Compound	Space group	System	Functional	Remark	Result
Cu5Au3Zn3	Cm, no. 8	-	r²SCAN	-	resistivity–mean free path product along the worst axis 15.7 ×10⁻¹⁶ Ω m²
Cs3Hg2Br5Cl2	I4/mmm, no. 139	-	r2SCAN+rVV10	-	Cs 5p orbital occupancy per atom 6.0; centroid of the occupied Cs 5p PDOS (E_VBM = 0) -7.24 eV; Hg 5d orbital occupancy per atom 10; centroid of the occupied Hg 5d PDOS (E_VBM = 0) -6.05 eV; Br 4p orbital occupancy per atom 5.6; centroid of the occupied Br 4p PDOS (E_VBM = 0) -1.74 eV
ordered Ge0.5Si0.5O2	P3121, no. 152	-	HSE06	-	calculated E_gap 6.5 eV
ZnNi2Br6	P-31m, no. 162	-	rVV10	without LO-TO splitting	highest-frequency Γ mode without LO–TO splitting 196 cm⁻¹
Gd4Cr4O11	P1, no. 1	-	r2SCAN+U	-	density-of-states mass of conduction electrons 3.2 m0; effective density of states in the conduction band at 300 K 1.4e+20 cm⁻³; energy offset of the next same-spin conduction band 0.09 eV; separation between Ec↑ and Ec↓ 0.01 eV; effective mass (holes) 2.4 m0; valence-band density-of-states effective mass 5.6 m0
TaPd2Ni	P4/mmm	-3.6% biaxial strain in the (001) plane	HSE06	-	min. optical phonon freq. at Γ (imag. as negative) 93.30 cm⁻¹
La5B3O13	P63/m, no. 176	-	r²SCAN	-	boron electric field gradient (Vzz) 0.04 ×10²¹ V/m²; EFG asymmetry parameter η at the B site 0.04; size of the B NMR quadrupolar coupling CQ 0.041 MHz; position of the highest-frequency peak in the boron NQR spectrum 0.021 MHz
BaMg5Ge2	Immm, no. 71	-	r²SCAN	-	K0 44 GPa